ZrAgSn [F-43m]
functional: HSE06
volume of the conventional unit cell: 271.4 Å³
number of formula units Z: 4

Ta4CoAs [P4/mcc]
functional: r2SCAN+rVV10
volume of the conventional unit cell (Z = 2): 191.8 Å³

IrSn2 [Fm-3m]
functional: HSEsol
volume of the conventional unit cell: 249.2 Å³
number of formula units Z: 4

HfZr2Ir2CuAl3 [Amm2]
functional: r²SCAN
volume of the conventional unit cell: 305.1 Å³
number of atoms in the cell: 18
volume per atom: 16.95 Å³

LiBaBiI3Cl3 [P1]
functional: PBEsol
volume of the conventional unit cell: 305.8 Å³
number of atoms in the cell: 9
volume per atom: 33.98 Å³

MoP2 [Cmc21]
functional: r²SCAN
volume of the conventional unit cell: 177.1 Å³
number of atoms in the cell: 12
volume per atom: 14.76 Å³

Mg2Ti2Pd [I4/mmm]
functional: r²SCAN
volume of the conventional unit cell: 180.9 Å³
number of formula units Z: 2

Ge2H6O2S [Cmcm]
functional: r2SCAN+D3(BJ)
remark: doubtful: two programs disagree under rVV10
volume of the conventional unit cell (44 atoms): 611.7 Å³
volume per atom: 13.90 Å³

CsAgTeBr [P4/nmm]
functional: r2SCAN+rVV10
volume of the conventional unit cell (8 atoms): 285.2 Å³

NbRhNi2 [P4/mmm]
functional: HSE06
volume of the conventional unit cell (4 atoms): 51.01 Å³

Ba2B6O9(OH)4 [P21]
functional: r2SCAN+D4
volume of the conventional unit cell: 490.5 Å³
number of formula units Z: 2
volume per atom: 9.810 Å³

RbBr3 [I4/mmm]
functional: PBE
volume of the conventional unit cell: 291.4 Å³
number of atoms in the cell: 8
volume per atom: 36.43 Å³

K3Na5PbO6 [Pnma]
functional: r²SCAN
volume of the conventional unit cell (60 atoms): 1014 Å³
volume per atom: 16.90 Å³

Ca2PbBr6 [P-31m]
functional: vdW-DF3-opt2
volume of the conventional unit cell: 297.2 Å³
number of formula units Z: 1
volume per atom: 33.03 Å³

Pb4Po3Te [Pm-3m]
functional: HSE06
volume of the conventional unit cell (8 atoms): 289.6 Å³

Y2O3 [P63/mmc]
functional: MACE-MPA-0 (machine-learned potential)
volume of the conventional unit cell (10 atoms): 156.6 Å³
volume per atom: 15.66 Å³